Simulation summary

ZrTiTe₆ (space group P1̄)
functional: r²SCAN+D3(BJ)
unit cell volume: 452.7 Å³
number of formula units Z: 2

ZnAl₂S₄ (space group I4̄)
functional: r2SCAN
unit cell volume: 292.2 Å³
number of formula units Z: 2
volume per atom: 20.87 Å³